Calculated properties

Q: What does SG4 give for tetragonal TiMoN (P4/nmm)?
A: The unit-cell volume (Z = 2) is 69.55 Å³.